AM05 predicts that hexagonal Hf₂ZrVN₄ in P-6m2 has a density of states within about 0.2 eV of the Fermi level of 0.545 states/eV per atom.